BeSb₂O₆ [P4₂/mnm]; r2SCAN; shortest Be–O bond length 1.88 Å; shortest Sb–O bond length 1.96 Å
Ba2Ga3Sn [Pmm2]; r2SCAN; tin electric field gradient (Vzz) -7.00 ×10²¹ V/m²; electric field gradient asymmetry η at the tin nucleus 0.16
a-B₄₂C₅₈ (at.%, mass density 1.859 g cm⁻³); r2SCAN+rVV10 (remark: a learned potential made the glass; this method failed its lab check; its conductivities tend to be low); Allen–Feldman (AF) thermal conductivity at T = 300 K 1.57 W/(m K); thermal diffusivity coefficient at 300 K 0.866 mm²/s
CaCo2Si4O12 [C2]; r2SCAN+U; computed minimum direct band gap 1.48 eV
Hf₂VFe₅B₂ [P4/mbm]; r2SCAN; total ms (with SOC) 0.29 μB per formula unit
Ba₃ZnIn₄ [Pmmn]; r2SCAN (remark: metallic, and in good metals electrons carry most of the heat); Pugh ratio (K/G) 2.16; longitudinal sound velocity 2.91 km/s; shear sound velocity 1.56 km/s; average acoustic velocity 1.74 km/s; Debye temperature θD 158 K; κ_min 0.31 W/(m K)
Ba2AuAs2 [C2/m]; r2SCAN+rVV10; R at λ = 450 nm 41 %; R at λ = 550 nm 39 %; R at λ = 633 nm 40 %; R at λ = 650 nm 40 %
CaNiAs [P6₃/mmc]; r2SCAN + spin-orbit coupling; μ_orb of Ni (spins ∥ c) 0.024 Bohr magnetons; orbital magnetic moment of nickel with spins along the a axis 0.026 Bohr magnetons
ZnSn₂O₅ [Cmcm], titanium-for-tin substitution (Ti_Sn); r2SCAN, against HSE06's band edges; donor CTL below the CB minimum 2.72 eV; min(ET − EV, EC − ET) for the deepest defect level 0.02 eV
Ag3GeO4 [P-43n]; r2SCAN; silver electric field gradient (Vzz) 10.5 ×10²¹ V/m²; electric field gradient asymmetry η at the silver nucleus 0.00; germanium electric field gradient (Vzz) 0.00 ×10²¹ V/m²; oxygen electric field gradient (Vzz) 5.35 ×10²¹ V/m²; electric field gradient asymmetry η at the oxygen nucleus 0.00; O NQCC (absolute value) 3.31 MHz
MgMn₂Si₄O₁₂ [C2]; r2SCAN+U and HSE06 (remark: signs depend on the cell's orientation); piezo constant e14 -0.05 C m⁻²; piezo constant e16 0.17 C m⁻²; piezo constant e21 0.32 C m⁻²; piezo constant e22 0.40 C m⁻²; piezo constant e23 0.04 C m⁻²; piezo constant e25 -0.12 C m⁻²
Ba₄AlNbO₈ [Cmmm]; r2SCAN + spin-orbit coupling; VB spin splitting 0.00 meV; valence-band spin-splitting coefficient α 0.00 eV Å; conduction-electron spin splitting 0.00 meV; conduction band spin splitting parameter αc 0.00 eV Å